crystal	symmetry	functional	result
monoclinic double perovskite strontium gadolinium tantalate	-	DFT (r2SCAN)	site moments (Gd) 6.84 μB
cobalt(II) iodate	P2₁	DFT (r2SCAN)	site moments (Co) 2.56 μB
V₃MoRu₂	P4/mmm	DFT (r2SCAN)	site moments (Mo) -0.08 μB; site moments (Ru) -0.10 μB
Rb₄LiPa₃S₈	R3̄m	r2SCAN+rVV10	site moments (Pa) 1.01 μB
Ag3CuF8	C222	r2SCAN+U	site moments (Cu) 0.79 μB
Tl2CuMnCl6	I4/m	r2SCAN+U	site moments (Cu) -0.50 μB; site moments (Mn) 4.33 μB
MoCo₈	I4/mmm	DFT (r2SCAN)	site moments (Mo) -0.22 μB
Rb3Ce3MgS8	R-3m	r2SCAN+rVV10	site moments (Ce) 0.39 μB
Ac3NpO7	Cmcm	r2SCAN+U	site moments (Np) 1.85 μB
Np₂Ir₃Zn	R3̄m	DFT (r2SCAN)	site moments (Np) 3.54 μB; site moments (Ir) -0.25 μB
C₁₂H₁₀CuN₁₂	P1̄	r2SCAN+rVV10	site moments (Cu) 0.68 μB
TlCrIrO₆	P312	DFT (r2SCAN)	site moments (Cr) 1.94 μB; site moments (Ir) -0.87 μB; site moments (O) -0.17 μB
Fe₂RhPt₅	Pbam	DFT (r2SCAN)	site moments (Fe) 3.54 μB; site moments (Rh) 0.85 μB
CsCuInCl₆	C2	r2SCAN+rVV10	site moments (Cu) 0.59 μB
K₃UCl₆	P2₁/c	r2SCAN+U	site moments (U) 2.72 μB
K₃UNb₂O₉	P3̄m1	r2SCAN+U	site moments (U) 0.90 μB
C₁₅H₁₆ClCuN₃O₂	P1̄	r2SCAN+rVV10	site moments (Cu) 0.64 μB; site moments (Cl) 0.05 μB
Sr₈CoFe₇O₂₄	Pm3̄m	r2SCAN+U	site moments (Co) 2.69 μB
FeNiIrGa	F-43m	DFT (r2SCAN)	site moments (Fe) 3.23 μB; site moments (Ni) 0.48 μB; site moments (Ir) 0.44 μB
La₅Sc₄Ga₄	I4/m	DFT (r2SCAN)	site moments (Sc) 0.42 μB; site moments (Ga) -0.05 μB
Ag₃GeCl₂F₆	C2/m	DFT (r2SCAN)	site moments (Cl) 0.11 μB
UNp2TaN4	P2/m	DFT (r2SCAN)	site moments (U) -0.63 μB; site moments (Ta) -0.07 μB
Zr₃Fe₈In	R3m	DFT (r2SCAN)	site moments (In) -0.09 μB
CaBiPuO6	P-31c	DFT (r2SCAN)	site moments (Pu) 1.18 μB; site moments (O) -0.07 μB